Ba4GeAsP3 (P-43n), statistically disordered mixed crystal by r2SCAN+rVV10 → energy of mixing 1.5 meV/atom, interaction parameter Ω 0.018 eV per shared site, ρ 4.59 g cm⁻³, relative volume deviation from Vegard's law 0.0 %
alpha-quartz GeO2 (P3121), -3% biaxial strain in the (0001) plane by PBEsol → strain energy 5.400 meV/atom, mean biaxial stress (tension positive) -2.201 GPa